[r²SCAN] BaPdGaAl (#160): absorptive part of the interband relative permittivity at 3 eV = 5.8, absorptive part of the interband relative permittivity at 5 eV = 5.4
[r²SCAN] ordered CaAu₂In₀.₅Ga₁.₅ (#115): absorptive part of the interband relative permittivity at 0.5 eV = 98, absorptive part of the interband relative permittivity at 0.75 eV = 48, absorptive part of the interband relative permittivity at 1 eV = 30, absorptive part of the interband relative permittivity at 1.25 eV = 21, absorptive part of the interband relative permittivity at 1.5 eV = 16, absorptive part of the interband relative permittivity at 2 eV = 20
[r²SCAN] Ca₆Mg₂P (#225): absorptive part of the interband relative permittivity at 3 eV = 4.4, absorptive part of the interband relative permittivity at 5 eV = 3.3
[r²SCAN] ScPdPtIn (F-43m): absorptive part of the interband relative permittivity at 0.5 eV = 62, absorptive part of the interband relative permittivity at 0.75 eV = 45, absorptive part of the interband relative permittivity at 1 eV = 17, absorptive part of the interband relative permittivity at 1.25 eV = 22, absorptive part of the interband relative permittivity at 1.5 eV = 13, absorptive part of the interband relative permittivity at 2 eV = 6.5
[r²SCAN] Pt₅ZnBi (#123): absorptive part of the interband relative permittivity at 3 eV = 13, absorptive part of the interband relative permittivity at 5 eV = 5.6
[r²SCAN] YMg₂Au (#216): absorptive part of the interband relative permittivity at 3 eV = 18, absorptive part of the interband relative permittivity at 5 eV = 6.3
[r²SCAN] MnNi₃Zn₄ (#71): absorptive part of the interband relative permittivity at 3 eV = 14, absorptive part of the interband relative permittivity at 5 eV = 6.8
[r²SCAN] Ag₂Au₇Ga₂ (#71): absorptive part of the interband relative permittivity at 3 eV = 6.9, absorptive part of the interband relative permittivity at 5 eV = 4.9
[r²SCAN] Sc₃Ge₇ (#65): absorptive part of the interband relative permittivity at 3 eV = 20, absorptive part of the interband relative permittivity at 5 eV = 9.0
[r²SCAN] LaPd₅Sb₂ (#71): absorptive part of the interband relative permittivity at 0.5 eV = 79, absorptive part of the interband relative permittivity at 0.75 eV = 47, absorptive part of the interband relative permittivity at 1 eV = 36, absorptive part of the interband relative permittivity at 1.25 eV = 27, absorptive part of the interband relative permittivity at 1.5 eV = 18, absorptive part of the interband relative permittivity at 2 eV = 13
[r²SCAN] Mg₂NbPt₃ (#123): absorptive part of the interband relative permittivity at 3 eV = 14, absorptive part of the interband relative permittivity at 5 eV = 7.6
[r²SCAN] LaMgCu10 (Pmmm): absorptive part of the interband relative permittivity at 0.5 eV = 127, absorptive part of the interband relative permittivity at 0.75 eV = 76, absorptive part of the interband relative permittivity at 1 eV = 45, absorptive part of the interband relative permittivity at 1.25 eV = 31, absorptive part of the interband relative permittivity at 1.5 eV = 19, absorptive part of the interband relative permittivity at 2 eV = 12
[r²SCAN] Sc2ZrN2 (R-3m): absorptive part of the interband relative permittivity at 0.5 eV = 62, absorptive part of the interband relative permittivity at 0.75 eV = 57, absorptive part of the interband relative permittivity at 1 eV = 34, absorptive part of the interband relative permittivity at 1.25 eV = 32, absorptive part of the interband relative permittivity at 1.5 eV = 19, absorptive part of the interband relative permittivity at 2 eV = 12
[r²SCAN] PdPt₆Sb₂ (#71): absorptive part of the interband relative permittivity at 0.5 eV = 69, absorptive part of the interband relative permittivity at 0.75 eV = 51, absorptive part of the interband relative permittivity at 1 eV = 40, absorptive part of the interband relative permittivity at 1.25 eV = 31, absorptive part of the interband relative permittivity at 1.5 eV = 27, absorptive part of the interband relative permittivity at 2 eV = 18
[r²SCAN] Y3Pt4Ge2 (C2/m): absorptive part of the interband relative permittivity at 0.5 eV = 63, absorptive part of the interband relative permittivity at 0.75 eV = 52, absorptive part of the interband relative permittivity at 1 eV = 38, absorptive part of the interband relative permittivity at 1.25 eV = 32, absorptive part of the interband relative permittivity at 1.5 eV = 20, absorptive part of the interband relative permittivity at 2 eV = 11
[r²SCAN] AgZr3S6 (R-3): absorptive part of the interband relative permittivity at 0.5 eV = 4.7, absorptive part of the interband relative permittivity at 0.75 eV = 1.0, absorptive part of the interband relative permittivity at 1 eV = 0.35, absorptive part of the interband relative permittivity at 1.25 eV = 0.21, absorptive part of the interband relative permittivity at 1.5 eV = 0.19, absorptive part of the interband relative permittivity at 2 eV = 3.7
[r²SCAN] Ba₂CuGa₇ (#99): absorptive part of the interband relative permittivity at 0.5 eV = 66, absorptive part of the interband relative permittivity at 0.75 eV = 41, absorptive part of the interband relative permittivity at 1 eV = 23, absorptive part of the interband relative permittivity at 1.25 eV = 18, absorptive part of the interband relative permittivity at 1.5 eV = 20, absorptive part of the interband relative permittivity at 2 eV = 22
[r²SCAN] Mg₂Ti₄CN (#164): absorptive part of the interband relative permittivity at 0.5 eV = 29, absorptive part of the interband relative permittivity at 0.75 eV = 30, absorptive part of the interband relative permittivity at 1 eV = 28, absorptive part of the interband relative permittivity at 1.25 eV = 24, absorptive part of the interband relative permittivity at 1.5 eV = 20, absorptive part of the interband relative permittivity at 2 eV = 14
[r²SCAN] UMn₂ (#227): absorptive part of the interband relative permittivity at 0.5 eV = 71, absorptive part of the interband relative permittivity at 0.75 eV = 56, absorptive part of the interband relative permittivity at 1 eV = 62, absorptive part of the interband relative permittivity at 1.25 eV = 54, absorptive part of the interband relative permittivity at 1.5 eV = 54, absorptive part of the interband relative permittivity at 2 eV = 28
[r²SCAN] Sc₂GaBi (#63): absorptive part of the interband relative permittivity at 0.5 eV = 20, absorptive part of the interband relative permittivity at 0.75 eV = 24, absorptive part of the interband relative permittivity at 1 eV = 21, absorptive part of the interband relative permittivity at 1.25 eV = 19, absorptive part of the interband relative permittivity at 1.5 eV = 19, absorptive part of the interband relative permittivity at 2 eV = 20
[r²SCAN] TaFe3 (Fm-3m): absorptive part of the interband relative permittivity at 3 eV = 15, absorptive part of the interband relative permittivity at 5 eV = 13
[r2SCAN+rVV10] SrEu₂SbBr₃ (#123): absorptive part of the interband relative permittivity at 0.5 eV = 3.8, absorptive part of the interband relative permittivity at 0.75 eV = 2.9, absorptive part of the interband relative permittivity at 1 eV = 1.9, absorptive part of the interband relative permittivity at 1.25 eV = 1.3, absorptive part of the interband relative permittivity at 1.5 eV = 1.0, absorptive part of the interband relative permittivity at 2 eV = 2.5
[r²SCAN] Y3Cu2 (P4/mbm): absorptive part of the interband relative permittivity at 0.5 eV = 56, absorptive part of the interband relative permittivity at 0.75 eV = 46, absorptive part of the interband relative permittivity at 1 eV = 35, absorptive part of the interband relative permittivity at 1.25 eV = 25, absorptive part of the interband relative permittivity at 1.5 eV = 27, absorptive part of the interband relative permittivity at 2 eV = 13
[r²SCAN] Sc8C3NS4 (R-3m): absorptive part of the interband relative permittivity at 0.5 eV = 0.39, absorptive part of the interband relative permittivity at 0.75 eV = 0.12, absorptive part of the interband relative permittivity at 1 eV = 0.06, absorptive part of the interband relative permittivity at 1.25 eV = 0.08, absorptive part of the interband relative permittivity at 1.5 eV = 0.73, absorptive part of the interband relative permittivity at 2 eV = 6.2
[r²SCAN] Hf₂Pd₉Al (#123): absorptive part of the interband relative permittivity at 0.5 eV = 26, absorptive part of the interband relative permittivity at 0.75 eV = 19, absorptive part of the interband relative permittivity at 1 eV = 13, absorptive part of the interband relative permittivity at 1.25 eV = 14, absorptive part of the interband relative permittivity at 1.5 eV = 19, absorptive part of the interband relative permittivity at 2 eV = 38
[r²SCAN] TmCoC₂ (#38): absorptive part of the interband relative permittivity at 0.5 eV = 19, absorptive part of the interband relative permittivity at 0.75 eV = 19, absorptive part of the interband relative permittivity at 1 eV = 11, absorptive part of the interband relative permittivity at 1.25 eV = 13, absorptive part of the interband relative permittivity at 1.5 eV = 12, absorptive part of the interband relative permittivity at 2 eV = 14
[r²SCAN] Ti₂Ta₃Si₄ (#14): absorptive part of the interband relative permittivity at 0.5 eV = 76, absorptive part of the interband relative permittivity at 0.75 eV = 49, absorptive part of the interband relative permittivity at 1 eV = 37, absorptive part of the interband relative permittivity at 1.25 eV = 29, absorptive part of the interband relative permittivity at 1.5 eV = 25, absorptive part of the interband relative permittivity at 2 eV = 19
[r²SCAN] B11 ZrAg (P4/nmm): absorptive part of the interband relative permittivity at 0.5 eV = 55, absorptive part of the interband relative permittivity at 0.75 eV = 37, absorptive part of the interband relative permittivity at 1 eV = 33, absorptive part of the interband relative permittivity at 1.25 eV = 31, absorptive part of the interband relative permittivity at 1.5 eV = 26, absorptive part of the interband relative permittivity at 2 eV = 26
[r²SCAN] HfRh5Si (P4/mmm): absorptive part of the interband relative permittivity at 3 eV = 22, absorptive part of the interband relative permittivity at 5 eV = 9.4
[r²SCAN] Mg8Pd2In (C2/m): absorptive part of the interband relative permittivity at 3 eV = 7.0, absorptive part of the interband relative permittivity at 5 eV = 2.6
[r²SCAN] CaCo₄Sn₂Ge₄ (#121): absorptive part of the interband relative permittivity at 0.5 eV = 20, absorptive part of the interband relative permittivity at 0.75 eV = 9.8, absorptive part of the interband relative permittivity at 1 eV = 9.5, absorptive part of the interband relative permittivity at 1.25 eV = 11, absorptive part of the interband relative permittivity at 1.5 eV = 18, absorptive part of the interband relative permittivity at 2 eV = 26
[r²SCAN] MgRh (C2/m): absorptive part of the interband relative permittivity at 3 eV = 11, absorptive part of the interband relative permittivity at 5 eV = 6.7